We ran r2SCAN on Ca3S8SiSr3 (R-3m, #166) and found that its formation energy is -2.02 eV per atom. When Bi2InRb3S6 (C2/m, #12) is calculated with r2SCAN + SOC, the spin-splitting energy ΔE (VB) is 0.00 meV, the k-linear spin-splitting coefficient of the valence band is 0.00 eV Å, the conduction-band spin splitting is 0.00 meV and the SOC-induced spin-splitting parameter α (conduction band) is 0.00 eV Å. We ran r2SCAN on AcRePO (P4/nmm) and found that its formation energy is -1.92 eV per atom. When AlIn2N4Sc (P4/mmm, #123) is calculated with SevenNet-l3i5 (machine-learned potential), the shear modulus (VRH average) is 97.15 GPa, the modulus of elasticity (Hill average) is 248.4 GPa, the elastic stiffness constant C11 is 302.9 GPa, the elastic stiffness constant C12 is 129.0 GPa, the elastic stiffness constant C13 is 130.0 GPa and the elastic stiffness constant C33 is 300.2 GPa. When ScY3 (P6_3/mmc, #194) is calculated with r2SCAN, the magnetization is 0.26 T and the Fermi-level spin polarization is -4 %. When Mg2Y13 (P-1, #2) is calculated with r2SCAN, the elastic constant C24 is 5.3 GPa, the elastic constant C25 is 5.0 GPa, the elastic constant C26 is -2.9 GPa, the elastic constant C34 is -7.0 GPa, the elastic constant C35 is 6.7 GPa and the elastic constant C36 is 4.1 GPa. When As2Ba3Bi2Pd4 (P-3m1, #164) is calculated with r2SCAN+rVV10, the absorptive part of the interband relative permittivity at 0.5 eV is 15, the absorptive part of the interband relative permittivity at 0.75 eV is 27, the absorptive part of the interband relative permittivity at 1 eV is 19, the absorptive part of the interband relative permittivity at 1.25 eV is 8.5, the absorptive part of the interband relative permittivity at 1.5 eV is 9.9 and the absorptive part of the interband relative permittivity at 2 eV is 9.3. When ScIrGa (Pnma) is calculated with r2SCAN, the magnitude of CQ(Ga) is 25.3 MHz and the highest ν_NQR(Ga) is 13.4 MHz. When Y6Si2Se3S (C2/m) is calculated with r2SCAN, the Y 4d partial density of states at the Fermi level per eV per Y atom is 0.47, the Si 3p partial density of states at the Fermi level per eV per Si atom is 0.11, the Se 4p partial density of states at the Fermi level per eV per Se atom is 0.064 and the S 3p partial density of states at the Fermi level per eV per S atom is 0.049. When Mg2CuGe (P21/m) is calculated with r2SCAN, the Bader volume averaged over Mg sites is 6.6 Å³, the Bader volume averaged over Cu sites is 24.8 Å³ and the Bader volume averaged over Ge sites is 30.8 Å³. When a (101) film of CaGe3 (about 13 Å thick, with Sn for the outermost Ge) is calculated with HSE06, the theoretical bandgap is 0.00 eV. When Ag2FeInO4 (P-3m1, #164) is calculated with r2SCAN+U, the Ag-projected mean phonon frequency is 110 cm^-1, the Fe-projected mean phonon frequency is 215 cm^-1, the In-projected mean phonon frequency is 185 cm^-1 and the O-projected mean phonon frequency is 430 cm^-1. When AlIn2Ir2NiTi3 (Amm2, #38) is calculated with r2SCAN, the Ti 3d partial density of states at the Fermi level per eV per Ti atom is 0.34, the Ni 3d partial density of states at the Fermi level per eV per Ni atom is 0.20, the Ir 5d partial density of states at the Fermi level per eV per Ir atom is 0.073, the In 5s partial density of states at the Fermi level per eV per In atom is 0.006, the In 5p partial density of states at the Fermi level per eV per In atom is 0.098 and the Al 3p partial density of states at the Fermi level per eV per Al atom is 0.10. We ran r2SCAN on a (11-22)-oriented BaGe2Ni3 surface (P6_3/mmc, #194) (no spin) and found that its E_vac − EF is 3.02 eV. When BaNbSbO6 (P-31c) is calculated with r2SCAN with HSE06 band edges (remark: only lower bounds), the p-type Fermi-level pinning energy relative to the valence band maximum is 1.38 eV and the n-type doping limit below the CBM is -0.40 eV. We ran r2SCAN on Mg4PdAg2Au (R-3m) and found that its ε′(633 nm) is -13 and its imaginary part of the dielectric function at 633 nm is 12. We ran PBEsol on FeRh2S4 (P-1, #2) (+2% uniaxial strain along [001]) and found that its maximum first-shell S–neighbour separation r_max is 2.483 Å and its mean transverse normal strain is -0.480 %. When Sr2Ni(PO4)2 (P21/c) is calculated with r2SCAN+U and HSE06, the high-frequency dielectric constant ε∞ is 2.72, the lattice contribution to the static dielectric constant is 5.62, the real part of the refractive index is 1.65, the linear birefringence is 0.030, the sub-gap reflectivity R is 0.060 and the optical polarizability is 15.2 Å³ per formula unit. When Ca4Pd3Pt (P4/mmm, #123) is calculated with r2SCAN, the N(EF) including spin-orbit coupling is 0.31 per eV per atom. We ran r2SCAN+rVV10 with HSE06 band edges on the Ba2ZnN2(001)/cubic CdS(100) interface and found that its hole barrier from Ba2ZnN2 into CdS is 2.04 eV and its electron barrier from CdS into Ba2ZnN2 is 1.11 eV. When Bi3Sn3Sr2 (P-62m, #189) is calculated with r2SCAN+rVV10, the N(EF) including spin-orbit coupling is 0.47 per eV per atom. We ran HSE06 on CNbS2Ta (P3m1, #156) and found that its theoretical SOC-corrected band gap is 0.00 eV. When HgLiSb4Tl3 (P-43m, #215) is calculated with r2SCAN+rVV10, the magnetic moment is 0.00 μ_B/atom. We ran r2SCAN+rVV10 on BeSb2 (C2/c) and found that its distance to the convex hull is 7 meV/atom, its atomization energy per atom is 3.15 eV per atom, its density is 5.41 g/cm3 and its ΔHf (incl. SOC) is 0.008 eV per atom. When lithium arsenate (Pmn2_1, #31) is calculated with r2SCAN shifted to the HSE06 gap, the refractive index extrapolated to infinite wavelength is 1.64, the high-frequency dielectric constant ε∞ is 2.68, the 589 nm refractive index is 1.65, the optical anisotropy Δn in the long-wavelength limit is 0.005, the birefringence Δn at 589 nm is 0.005 and the Abbe number (νd) is 61. When S2Te2WZr (P3m1, #156) is calculated with r2SCAN+rVV10, the softest optical mode frequency at q = 0 (negative if unstable) is 21.65 cm^-1. When CaCuScTe3 (P2_1/m, #11) is calculated with r2SCAN+rVV10, the elastic constant C46 is 0.2 GPa. We ran r2SCAN on CuNi2 (Immm, #71) and found that its nickel electric field gradient (Vzz) is -0.96 ×10²¹ V/m², its quadrupole asymmetry parameter for nickel is 0.94, its magnitude of CQ(Ni) is 3.76 MHz, its highest ν_NQR(Ni) is 2.14 MHz, its copper electric field gradient (Vzz) is 0.10 ×10²¹ V/m² and its quadrupole asymmetry parameter for copper is 0.88. We ran r2SCAN on GeIr2Si (P2_1/m, #11) and found that its plasma frequency ωp is 4.48 eV, its vF,rms is 4.69 ×10⁵ m/s, its ρ·λ is 12.8 ×10⁻¹⁶ Ω m², its minimum plasma energy ħω_p is 2.57 eV, its max. plasma freq. is 6.28 eV and its product of resistivity and electron mean free path along the most favourable axis is 7.69 ×10⁻¹⁶ Ω m². We ran r2SCAN+rVV10 with HSE06 band edges on a Cl_{S} center in GeS2Tl (Pnma, #62) (site 4c at 0.01 0.25 0.92) and found that its (+/-) thermodynamic transition level above the valence band edge is 1.22 eV and its (+/-) thermodynamic transition level below the conduction band edge is 0.89 eV. When La2MgIr3As4 (P-4m2) is calculated with r2SCAN, the Bader volume averaged over La sites is 21.2 Å³, the Bader volume averaged over Mg sites is 5.8 Å³, the Bader volume averaged over Ir sites is 22.4 Å³ and the Bader volume averaged over As sites is 19.8 Å³. When FeMgRh (P4/nmm, #129) is calculated with r2SCAN, the magnetization is 0.91 T and the Fermi-level spin polarization is -4 %.